{"formula": "ordered Mg0.25Cd0.25Zn0.5Te", "sg": "I-42m, No. 121", "case": "Mg-site vacancy", "xc": "DD-RSH-CAM", "remark": "further charges may be stable", "transition level above valence band (-1/-2) [eV]": 0.95, "transition level below conduction band (-1/-2) [eV]": 1.78}
{"formula": "ordered Mg0.5Zn0.5S", "sg": "P-4m2, No. 115", "case": "H interstitial", "xc": "hybrid DFT (HSE06)", "transition level above valence band (+1/-1) [eV]": 2.41, "transition level below conduction band (+1/-1) [eV]": 1.40}